Li$_{2}$TcO$_{4}$ in I$\bar{4}$2d, #122 by DFT (r2SCAN) -> magnetic moment per formula unit 1.00 μB
BiSbO$_{2}$I$_{2}$ in P4mm, #99 by r2SCAN+rVV10 -> total spin moment per formula unit 0.00 μB
Sn2FeNbO6 in Pmm2 by DFT-PBE (remark: another spin order may be lower) -> net moment per formula unit 5.0 μB
Sc3NiIr2 in P-3m1 by DFT (r2SCAN) -> total spin moment per formula unit 0.00 μB